Crystal & Symmetry & Functional & Result \\
\hline
Mg$_{2}$Bi & Amm2 & PBEsol & unit-cell volume (12 atoms) 301.9 Å³ \\
SnSe$_{2}$ & Fdd2 & r²SCAN & unit cell volume 2587 Å³; number of formula units Z 24 \\
NaZnGaF$_{6}$ & P$\bar{3}$1c & r²SCAN & unit-cell volume (Z = 2) 224.8 Å³ \\
Sc$_{4}$AsS$_{3}$ & I4/mmm & r2SCAN+rVV10 & volume of the conventional unit cell (16 atoms) 292.0 Å³ \\